Mg2Pt [I4/mcm], dilute As solute | r2SCAN meta-GGA (remark: it replaces Pt) | ΔH_sol at saturation 1.61 eV | solute misfit volume 2.7 Å³ per solute atom
TiNbN2 [P4/mmm], isolated Pd solute atom | r2SCAN meta-GGA (remark: it replaces Nb) | ΔH_sol at saturation 2.35 eV | solute misfit volume 2.6 Å³ per solute atom